First-principles data

Crystal  Space group  Method  Density of states at the Fermi energy [per eV per atom]
In₂ZnPt₉  P4/mmm, no. 123  r2SCAN  0.76
LaAsTe  P4/nmm, no. 129  r²SCAN+rVV10  0.28
Al₂ZnCu₅  I4₁/amd, no. 141  r2SCAN  0.21
Zn₆Au₂Ag  C2/m, no. 12  r2SCAN  0.22
CaMg3Cu8  R3m  r2SCAN  0.40
La2Rh3IrGe4  P-4m2  r2SCAN  0.48
Pt₄ScYSi₂  Amm2, no. 38  r2SCAN  0.26
Sn₂AuZr  P4/nmm, no. 129  r2SCAN  0.46
CaCl₃F₁₂  R3c, no. 161  r2SCAN  0.75
La2Pt4Al3Sn  P-4m2  r2SCAN  0.52
CaRhO3  Cmcm  r2SCAN  0.30
Cr₂MoV₂  R-3m, no. 166  r2SCAN  0.57
SnIn₅Sr₆  Cmmm, no. 65  r2SCAN  0.54
CrTi₄C₅  R-3m, no. 166  r2SCAN  0.28
Ta5Ru6Rh  Immm  r2SCAN  0.51
Sn₃AsSe₂  C2/c, no. 15  r²SCAN+rVV10  0.37
La2Zn15Ga2  R-3m  r2SCAN  0.21
Bi₂Pt₂Y₇  Imm2, no. 44  r2SCAN  0.73
AgOsLa₂C  P4/mmm, no. 123  r2SCAN  0.48
Be₁₅Cu₂Hf₂  R-3m, no. 166  r2SCAN  0.21
Pt₅PdBa₁₂  C2/m, no. 12  r²SCAN+rVV10  0.47
AgRu₂Y₃  P4/mmm, no. 123  r2SCAN  0.46
SnPdMgSc  F-43m, no. 216  r2SCAN  0.35
Co₆FeGe₃  P2₁/m, no. 11  r2SCAN  0.39
SnGa  Pm-3m, no. 221  r2SCAN  0.49
UTl₃Se₃  P2₁/m, no. 11  r²SCAN+rVV10  0.24
Al₃CoY₂  P6₃/mmc, no. 194  r2SCAN  0.50
Ti₂TeS₂  P2₁/m, no. 11  r2SCAN  0.082
SrNiPtSi2  I-4m2  r2SCAN  0.55
Au₄PdMg₅  P4/mmm, no. 123  r2SCAN  0.27
HSeF  P1  r²SCAN+rVV10  0.003
Fe₂La₅B₆  R-3m, no. 166  r2SCAN  0.44